| compound | symmetry | method | energy above the ground-state hull [meV per atom] | crystal binding energy relative to isolated atoms [eV per atom] | DOS(EF) [per eV per atom] | Sommerfeld parameter γ from the bare DOS at EF [mJ/(mol K²)] | density [g/cm^3] | formation energy E_f calculated with spin–orbit coupling (SOC) [eV per atom] |
|---|---|---|---|---|---|---|---|---|
| NaPt3O6 | Cmmm | r²SCAN | 0.0 | 4.38 | 0.16 | 3.7 | 10.12 | -0.880 |